{"formula": "Pb6ZnSnSe3Te5", "sg": "Amm2", "xc": "GFN1-xTB (tight binding)", "unit cell volume (32 atoms) [Å³]": 876.3}
{"formula": "B4Hf2NZr", "sg": "R-3m", "xc": "r2SCAN", "unit cell volume (hexagonal axes) [Å³]": 251.8, "number of atoms in the cell": 24, "volume per atom [Å³]": 10.49}
{"formula": "AuNO3", "sg": "I-42m", "xc": "r²SCAN+rVV10", "conventional cell volume [Å³]": 592.8, "number of formula units Z": 8, "volume per atom [Å³]": 14.82}
{"formula": "S3SeSnV", "sg": "Ima2", "xc": "PET-OMat-S (machine-learned potential)", "cell volume (24 atoms) [Å³]": 555.9}
{"formula": "Mn2Ni", "sg": "I4/mmm", "xc": "PET-OMat-S (machine-learned potential)", "remark": "not the ground state", "cell volume (Z = 2) [Å³]": 67.91}
{"formula": "S2Se3Sn3Te", "sg": "Cm", "xc": "rev-vdW-DF2", "cell volume V [Å³]": 472.9, "number of atoms in the cell": 18, "volume per atom [Å³]": 26.27}
{"formula": "ordered Ti0.0625Zr0.9375", "sg": "Pm-3m", "xc": "r2SCAN", "unit cell volume [Å³]": 362.4, "number of atoms in the cell": 16, "volume per atom [Å³]": 22.65}
{"formula": "Ba4Ca2Sr3", "sg": "C2/m", "xc": "r2SCAN", "volume of the conventional unit cell [Å³]": 1025, "number of atoms in the cell": 18, "volume per atom [Å³]": 56.94}
{"formula": "BaMg2O3", "sg": "Immm", "xc": "r2SCAN", "volume of the conventional unit cell (12 atoms) [Å³]": 158.1, "volume per atom [Å³]": 13.17}
{"formula": "FeNi", "sg": "Pm-3m", "xc": "MACE-MPA-0 (machine-learned potential)", "conventional cell volume (2 atoms) [Å³]": 23.49}
{"formula": "ordered CaS0.5Te0.5", "sg": "P4/mmm", "xc": "HSE06", "cell volume V [Å³]": 112.5, "number of atoms in the cell": 4}
{"formula": "Lu2CuAl3", "sg": "P3m1", "xc": "SG4", "unit cell volume (6 atoms) [Å³]": 113.6, "volume per atom [Å³]": 18.93}
{"formula": "CoRh4Ru3", "sg": "Amm2", "xc": "PBEsol", "unit cell volume [Å³]": 209.7, "number of formula units Z": 2, "volume per atom [Å³]": 13.11}
{"formula": "B4Hf2N3Sc3", "sg": "P63/mmc", "xc": "r2SCAN", "conventional cell volume (Z = 2) [Å³]": 256.6}
{"formula": "Sc2AlN3", "sg": "P-3m1", "xc": "PBE", "unit cell volume [Å³]": 62.91, "number of atoms in the cell": 6}
{"formula": "AuSnY", "sg": "P63mc", "xc": "r2SCAN", "cell volume V (Z = 2) [Å³]": 141.2}
{"formula": "Au5TiZn4", "sg": "P4/mmm", "xc": "r2SCAN", "cell volume [Å³]": 159.3, "number of atoms in the cell": 10, "volume per atom [Å³]": 15.93}
{"formula": "SrZn2F6", "sg": "C2/m", "xc": "r²SCAN+SOC", "volume of the unit cell (Z = 2) [Å³]": 263.4, "volume per atom [Å³]": 14.63}
{"formula": "A15 Ta3Au", "sg": "Pm-3n", "xc": "TM", "unit cell volume (8 atoms) [Å³]": 140.1, "volume per atom [Å³]": 17.52}
{"formula": "manganese titanate-II", "xc": "rigid-ion Morse (force field)", "volume of the unit cell (hexagonal axes) [Å³]": 322.7, "number of atoms in the cell": 30}
{"formula": "AuCsHg", "sg": "Pmma", "xc": "r2SCAN", "cell volume V (6 atoms) [Å³]": 224.2}
{"formula": "La2AuO2", "sg": "I4/mmm", "xc": "r2SCAN", "conventional cell volume (10 atoms) [Å³]": 212.4, "volume per atom [Å³]": 21.24}
{"formula": "Cu2Zn3", "sg": "R-3m", "xc": "r²SCAN+D3(BJ)", "volume of the unit cell (hexagonal axes) [Å³]": 186.3, "number of formula units Z": 3, "volume per atom [Å³]": 12.42}
{"formula": "HLiNbO10P3", "sg": "C2", "xc": "PBEsol", "unit-cell volume [Å³]": 521.8, "number of formula units Z": 2}